Calculated properties

[r²SCAN] Ir3Fe2Cr (Cmmm, no. 65): formation energy = -0.19 eV/atom
[r²SCAN] BiScB2O6 (R-3, no. 148): mean voltage with Li down to 1.5 V = 2.41 V, capacity for Li down to 1.5 V = 216 mAh/g, change of volume with Li down to 1.5 V = 33 %, share of the capacity that fully reducing Bi could supply = 100 %